When Pm-3m ZrRu(110) on P63mc AlN(10-10) is calculated with r²SCAN+rVV10, the shortest interatomic distance across the interface is 2.20 angstrom and the dipole-induced potential shift at the interface is 0.271 eV.
We ran r²SCAN+rVV10 on hexagonal Zn(0001) on top of cubic BeS(111)B and found that its shortest interatomic distance across the interface is 2.28 angstrom and its dipole-induced potential shift at the interface is -0.645 eV.